First-principles data

According to r2SCAN+rVV10 and r2SCAN, vacancy-ordered double perovskite Cs2SnBr6 (Fm-3m) has a frequency of the most intense IR-active phonon of 211 cm^-1, an I_IR of the strongest band of 472 km/mol, a total infrared intensity of 643 km/mol and a largest ω_LO among the polar modes of 229 cm^-1. According to DFT (r2SCAN), LiLuF4 (I41/a) has a frequency of the most intense IR-active phonon of 459 cm^-1, an I_IR of the strongest band of 550 km/mol, a total infrared intensity of 1613 km/mol and a largest ω_LO among the polar modes of 585 cm^-1.